{"formula": "Sr2CaIrO6 (strontium calcium iridium oxide)", "sg": "P21/c", "xc": "DFT (r2SCAN)", "rigidity modulus [GPa]": 58.6, "Young's modulus of elasticity [GPa]": 152, "Poisson's ratio": 0.30, "density [g/cc]": 6.07, "incompressibility K [GPa]": 125, "A^U": 0.39}
{"formula": "Tl2BaSnSe4 (thallium barium tin selenide)", "sg": "P-421c", "xc": "r2SCAN+rVV10", "rigidity modulus [GPa]": 8, "Young's modulus of elasticity [GPa]": 22}
{"formula": "SnSbTeSe2", "sg": "P21/m", "xc": "r2SCAN+rVV10", "rigidity modulus [GPa]": 9.7, "Young's modulus of elasticity [GPa]": 25.7, "Poisson's ratio": 0.33, "density [g/cc]": 5.68, "incompressibility K [GPa]": 23.0, "A^U": 5.6}
{"formula": "La2CoPtN (lanthanum cobalt platinum nitride)", "sg": "P4/mmm", "xc": "DFT (r2SCAN)", "rigidity modulus [GPa]": 41.9, "Young's modulus of elasticity [GPa]": 112, "Poisson's ratio": 0.33, "density [g/cc]": 9.18, "incompressibility K [GPa]": 110, "A^U": 1.6}
{"formula": "Ni2ZnGe (nickel zinc germanide)", "sg": "Fm-3m", "xc": "DFT (r2SCAN)", "rigidity modulus [GPa]": 42, "Young's modulus of elasticity [GPa]": 117}
{"formula": "Sb", "sg": "Cmce", "xc": "r2SCAN+D4", "rigidity modulus [GPa]": 13, "Young's modulus of elasticity [GPa]": 32, "measured": "Sb (R-3m): Young's modulus = 77.9 GPa (as-cast); Sb (trigonal, R-3m): shear modulus = 20 GPa"}
{"formula": "Sr2CaSnTe4 (strontium calcium tin telluride)", "sg": "P2/m", "xc": "r2SCAN+rVV10", "rigidity modulus [GPa]": 24.1, "Young's modulus of elasticity [GPa]": 60.2, "Poisson's ratio": 0.25, "density [g/cc]": 5.05, "incompressibility K [GPa]": 39.9, "A^U": 1.4}
{"formula": "Nb2Co3Ge", "sg": "P63/mmc", "xc": "DFT (r2SCAN)", "rigidity modulus [GPa]": 95, "Young's modulus of elasticity [GPa]": 246}
{"formula": "As2TeS2", "sg": "P21/c", "xc": "r2SCAN+rVV10", "rigidity modulus [GPa]": 14, "Young's modulus of elasticity [GPa]": 34}
{"formula": "CuFeO(PO4)", "sg": "Pnma", "xc": "r2SCAN+U", "rigidity modulus [GPa]": 60, "Young's modulus of elasticity [GPa]": 159}
{"formula": "Y6HfS8", "sg": "Fm-3m", "xc": "DFT (r2SCAN)", "rigidity modulus [GPa]": 52.8, "Young's modulus of elasticity [GPa]": 132, "Poisson's ratio": 0.25, "density [g/cc]": 4.90, "incompressibility K [GPa]": 88.9, "A^U": 1.3}
{"formula": "intermetallic La3FeIn", "sg": "Pm-3m", "xc": "DFT (r2SCAN)", "rigidity modulus [GPa]": 24.0, "Young's modulus of elasticity [GPa]": 62.0, "Poisson's ratio": 0.29, "density [g/cc]": 6.73, "incompressibility K [GPa]": 50.0, "A^U": 0.01}
{"formula": "ScCoB4 (scandium cobalt boride)", "sg": "Pbam", "xc": "DFT (r2SCAN)", "rigidity modulus [GPa]": 186, "Young's modulus of elasticity [GPa]": 441}
{"formula": "Pt3ZnB (platinum zinc boride)", "sg": "Cmcm", "xc": "DFT (r2SCAN)", "rigidity modulus [GPa]": 42, "Young's modulus of elasticity [GPa]": 118}
{"formula": "intermetallic Sr2Au3Al6", "sg": "P-62m", "xc": "DFT (r2SCAN)", "rigidity modulus [GPa]": 35.8, "Young's modulus of elasticity [GPa]": 92.6, "Poisson's ratio": 0.29, "density [g/cc]": 6.56, "incompressibility K [GPa]": 74.4, "A^U": 0.05}
{"formula": "SrMgF4 (strontium magnesium fluoride)", "sg": "Cmc21", "xc": "DFT (r2SCAN)", "rigidity modulus [GPa]": 36, "Young's modulus of elasticity [GPa]": 92}
{"formula": "intermetallic RbW18Mo8Bi4", "sg": "P4/mmm", "xc": "DFT (r2SCAN)", "rigidity modulus [GPa]": 59, "Young's modulus of elasticity [GPa]": 151}
{"formula": "intermetallic MoCo5", "sg": "P-62m", "xc": "DFT (r2SCAN)", "rigidity modulus [GPa]": 93.0, "Young's modulus of elasticity [GPa]": 245, "Poisson's ratio": 0.32, "density [g/cc]": 9.55, "incompressibility K [GPa]": 220, "A^U": 0.20}
{"formula": "delafossite CuInO2", "xc": "r2SCAN+rVV10", "rigidity modulus [GPa]": 39, "Young's modulus of elasticity [GPa]": 107}
{"formula": "C38H32As2", "sg": "C2", "xc": "r2SCAN+rVV10", "rigidity modulus [GPa]": 2.7, "Young's modulus of elasticity [GPa]": 7.3, "Poisson's ratio": 0.38, "density [g/cc]": 1.43, "incompressibility K [GPa]": 9.9, "A^U": 3.1}
{"formula": "GaCr4Te8 (gallium chromium telluride)", "sg": "F-43m", "xc": "r2SCAN+rVV10", "rigidity modulus [GPa]": 16.0, "Young's modulus of elasticity [GPa]": 42.6, "Poisson's ratio": 0.33, "density [g/cc]": 6.11, "incompressibility K [GPa]": 42.8, "A^U": 0.01}
{"formula": "ScCu6Si2", "sg": "P-3m1", "xc": "DFT (r2SCAN)", "rigidity modulus [GPa]": 47, "Young's modulus of elasticity [GPa]": 126}
{"formula": "intermetallic CaRhIn4", "sg": "Pmma", "xc": "DFT (r2SCAN)", "rigidity modulus [GPa]": 38, "Young's modulus of elasticity [GPa]": 97}
{"formula": "intermetallic Zr2CoPd", "sg": "C2/m", "xc": "DFT (r2SCAN)", "rigidity modulus [GPa]": 39.9, "Young's modulus of elasticity [GPa]": 109, "Poisson's ratio": 0.37, "density [g/cc]": 8.21, "incompressibility K [GPa]": 138, "A^U": 2.3}